DFT results

Task: estimate the PBEsol result for Cd3HgTl4Cl4 (I-42m) (+2.4% biaxial strain in the (001) plane) (remark: doubtful).
Answer: N(E) within ~0.4 eV of EF 0.093 states/eV per atom

Task: estimate the PBEsol result for Sr2AlInSn3 (Cm) (1:1 superlattice).
Answer: N(E) within ~0.4 eV of EF 0.409 states/eV per atom